DFT results

DFT-PBEsol run on calcium copper chloride CaCuCl6 [#148] finished: ρ_calc = 2.938 g/cm3, average distance from each atom to its closest neighbor = 2.356 Å, a-axis lattice constant = 5.897 Å, c lattice constant = 17.81 Å, avg. 1NN shell distance (Cl site) = 2.297 Å
r2SCAN+rVV10 run on amorphous Si93Mg7 oxynitride with 82% N (remark: a learned potential made the glass) finished: density d = 2.93 g/cm3
DFT-r2SCAN run on Co-Ni compound Co13Ni2 [#2] finished: ρ_calc = 8.93 g/cm3, formation energy with respect to competing phases = 22 meV per atom, cohesive energy Ec = 4.71 eV atom⁻¹, electronic DOS g(EF) = 0.89 per eV per atom
DFT-HSE06 run on Na3As-type potassium arsenide [#194] finished: ρ_calc = 2.121 g/cm3, average distance from each atom to its closest neighbor = 3.376 Å, a-axis lattice constant = 5.811 Å, c lattice constant = 10.29 Å, average distance from the As site to its 11 nearest neighbors = 3.596 Å [expt.: density = 2.14 g/cm³, a = 5.794, c = 10.242 Å (hexagonal)]